Calculated properties

Formula  Space group  System  Functional  Directionally averaged tensile surface stress [N/m]
Sr₂CoF₆(100) surface  P2₁/c, monoclinic  outermost layer F, subsurface Sr, F and F  r2SCAN+U  0.2
Pt₂PdAl(001) surface  Fmmm, orthorhombic  outermost layer a half-occupied layer of PtPd, subsurface PtAl  r²SCAN  1.1
KCuUS₃(010) surface  Cmcm, orthorhombic  outermost layer K, subsurface 2 S  r²SCAN  -0.3
Heusler Pd₂MnGe(111) surface  Fm3̄m, cubic  outermost layer a half-occupied layer of Ge, subsurface Pd  r²SCAN  1.2
A15 Nb₃Ga(211) surface  -  outermost layer Nb, subsurface NbGa  r²SCAN  1.5
ScMg₃Au₂(010) surface  Pmc2₁, orthorhombic  outermost layer Mg, subsurface Au  r²SCAN  -0.7
CaBi₂RhO₆(010) surface  P2₁/c, monoclinic  outermost layer a half-occupied layer of O, subsurface O, BiO, CaRh, BiO, O and 2 O  r²SCAN  0.6
Sc₃S₄(001) surface  C2/m, monoclinic  outermost layer S, subsurface Sc  r²SCAN  0.2
ordered ZrSb₀.₅P₀.₅(0001) surface  P6₃/mmc, hexagonal  outermost layer a half-occupied layer of Sb, subsurface Zr  r²SCAN  2.2
NiCoAsO₆(101̄0) surface  P3̄1c, trigonal  outermost layer CoO₂ (out of CoAsO₄), subsurface AsO₂ (out of CoAsO₄) and Ni₂O₄  r²SCAN  0.0